DFT results

Bi₄I₂Sr₃ (I4/mmm) / r²SCAN / transparency bandwidth above the lowest plasmon energy: 0.00 eV / width of the energy window where the principal components of Re ε differ in sign: 1.99 eV / CIELAB chroma: 20 / lightness index L*: 84 / a* (+ red, − green): -3 / CIELAB yellow-blue coordinate b*: 20
Au₃Rb₄ (I4̄3d) / r²SCAN / transparency bandwidth above the lowest plasmon energy: 0.00 eV / width of the energy window where the principal components of Re ε differ in sign: 0.00 eV / CIELAB chroma: 21 / lightness index L*: 29 / a* (+ red, − green): 4 / CIELAB yellow-blue coordinate b*: -20